crystal & space group & functional & softest optical mode frequency at q = 0 (negative if unstable) [1/cm] & average ε$_{∞}$ & isotropically averaged refractive index n(λ → ∞) \\
\hline
LiCd2GaTe4 & I-42m & r²SCAN & 43.47 & 7.006 & 2.647 \\
rhombohedral ordered Cs$_{1.5}$Li$_{1.5}$As & #166 & PBEsol & 35.27 & 6.300 & 2.510 \\